Simulation summary

Crystal	Symmetry	Theory	Elastic shear modulus [GPa]	E [GPa]	Poisson's ratio	Crystallographic density Dx [g/cm^3]	Bulk modulus [GPa]	Universal anisotropy index (5G_V/GR + KV/KR − 6)
FePrSi2	Cmcm, orthorhombic	r²SCAN	70.4	172	0.22	5.81	102	0.17